compound; space group; method; highest principal long-wave refractive index; energy of the single oscillator that stands for its dispersion [eV]
Sr3Y4O9; R32; r²SCAN with the gap of HSE06, with independent particles; 1.87; 9.7